Q: What does r2SCAN, against HSE06's band edges give for a Ge-on-S substitution in Zn8Se7S in F-43m?
A: The E_C − E_D is 1.73 eV.

Task: estimate the r2SCAN+rVV10 result for C6H5N3 in P21/m.
Answer: incompressibility 15 GPa

Task: estimate the HSE06 result for I-42d CuGaTe2(103) on I-42d CuInTe2(103), fit 2 (remark: not checked against measurements).
Answer: ΔE_v (CuGaTe2 relative to CuInTe2) 0.05 eV and ΔE_c (CuGaTe2 relative to CuInTe2) 0.42 eV

Task: estimate the MS2 result for ε-TiO.
Answer: average DOS within approximately ±0.2 eV of the Fermi level 0.107 states/eV per atom

Task: estimate the r2SCAN result for La5O4(SeO3)2Cl3 in C2/m.
Answer: minimum selenium–oxygen bond distance d_min 1.68 angstrom, minimum lanthanum–oxygen bond distance d_min 2.37 angstrom and minimum lanthanum–chlorine bond distance d_min 2.99 angstrom

Task: estimate the r2SCAN+rVV10 result for K3SbSe3 in P213.
Answer: shear modulus of elasticity 10 GPa and elastic modulus 24 GPa

Task: estimate the PBEsol result for ZrRu3O8 in Immm.
Answer: cell volume per atom 10.9 Å^3/atom

Q: What does r2SCAN give for EuCuSeF in P4/nmm?
A: The 1D u_rms(Eu) at 298 K is 0.094 angstrom, the 1D u_rms(Cu) at 298 K is 0.155 angstrom, the 1D u_rms(Se) at 298 K is 0.104 angstrom and the 1D u_rms(F) at 298 K is 0.104 angstrom.

Task: estimate the r2SCAN+U result for Na4LiCoF8 in Cmmm.
Answer: m_h* along a 25 mₑ

Task: estimate the r2SCAN shifted to the HSE06 gap result for Rb2H2Cl3F in Fmm2.
Answer: long-wavelength index of refraction 1.54, electronic part of the relative permittivity (ε_el) 2.39, refractive index at 589 nm 1.56, birefringence Δn at long wavelengths 0.104, optical birefringence at 589 nm 0.111 and Abbe number V_d 51

Q: What does PBEsol give for the TiTa4Mo5(110) surface in P4/mmm (4.5 Å film)?
A: The vacuum work function is 4.62 eV.

Task: estimate the r2SCAN result for BaTa2O6 in C2/m (at 300 K).
Answer: frequency at which the normalised accumulated lattice thermal conductivity for 100 nm crystallites reaches 50% 83 cm-1 and frequency at which the normalised accumulated lattice thermal conductivity for 100 nm crystallites reaches 90% 413 cm-1